1. Mg2La8In [C2/m, monoclinic]: PBEsol cell volume 707.1 Å³, number of formula units Z 2, volume per atom 32.14 Å³
2. RbIF2 [C2/m]: SevenNet-0 (machine-learned potential) volume of the unit cell 236.0 Å³, number of formula units Z 2
3. KCu3Te2 [C2/m, monoclinic]: r2SCAN unit cell volume 565.2 Å³, number of formula units Z 4
4. BiAs [R32, rhombohedral]: r2SCAN+D4 unit cell volume (hexagonal axes) 5171 Å³, number of atoms in the cell 168
5. LaRh2B2N [I4/mmm, tetragonal]: MACE-MPA-0 (machine-learned potential) conventional cell volume 150.0 Å³, number of atoms in the cell 12
6. Ca2CoFeO6 [R-3, rhombohedral]: r2SCAN+U volume of the conventional unit cell (hexagonal axes, 30 atoms) 317.1 Å³
7. Pt2Au4Ga [I4/mmm, tetragonal]: r2SCAN cell volume V 229.0 Å³, number of formula units Z 2
8. Ni3HgAlGa [Pmmm, orthorhombic]: r2SCAN cell volume (12 atoms) 155.8 Å³
9. InGaP2 [P3m1, trigonal]: r2SCAN volume of the conventional unit cell 183.8 Å³, number of formula units Z 2
10. HfAgGa2 [P4/mmm, tetragonal]: OFR2 volume of the conventional unit cell 67.06 Å³, number of atoms in the cell 4, volume per atom 16.76 Å³
11. Fe3NiSi2 [Amm2]: PET-OMat-S (machine-learned potential) unit-cell volume (12 atoms) 132.4 Å³
12. BeGa2Al2O7 [P21, monoclinic]: r2SCAN cell volume (24 atoms) 212.6 Å³, volume per atom 8.860 Å³
13. Zr2AuAl [P4/mmm, tetragonal]: r2SCAN unit cell volume 77.16 Å³, number of atoms in the cell 4, volume per atom 19.29 Å³
14. YAgAl [P-6m2]: r2SCAN+D3(BJ)-ATM unit cell volume 128.1 Å³, number of atoms in the cell 6
15. SnSi7 [P3m1]: PBEsol volume of the unit cell (8 atoms) 172.2 Å³
16. MnPt [P4/mmm, tetragonal]: PBEsol (remark: not the ground state) unit cell volume (2 atoms) 28.79 Å³